First-principles data

| Compound | Symmetry | Theory | Result |
|---|---|---|---|
| D019 MoRh3 | - | r²SCAN | molybdenum 4d density of states at the Fermi energy per eV per molybdenum atom 0.67; rhodium 4d density of states at the Fermi energy per eV per rhodium atom 0.84 |
| Nb6VCr | I4/mmm | r²SCAN | on-site magnetic moment m_V 1.32 μ_B; on-site magnetic moment m_Cr -2.02 μ_B |